Simulation summary

Crystal	Space group	Case	Method	Result
SrMnTeO6	P312	-	r2SCAN+U	mean onsite force constant of the strontium atoms 100 N/m; mean onsite force constant of the manganese atoms 491 N/m; mean onsite force constant of the tellurium atoms 737 N/m; mean onsite force constant of the oxygen atoms 241 N/m
zeta-Ti4N3	-	-	r2SCAN with the coupling to phonons	Sommerfeld constant γ from r2SCAN 11.22 mJ/(mol K²)
Ca2IrPtGe4	Amm2	-	DFT (r2SCAN)	unscreened Drude plasma frequency ħω_p 4.68 eV; lowest principal unscreened plasma frequency 4.07 eV; lowest plasmon energy 16.51 eV; solar absorptance of an opaque sample 46 %; VLT (10 nm film) 33 %; hyperbolic bandwidth 0.00 eV
BaCaSi4	P6/mmm	periodic 2/2 multilayer	optPBE-vdW	mean density of states in a window of roughly ±0.4 eV centred on EF 0.520 states/eV per atom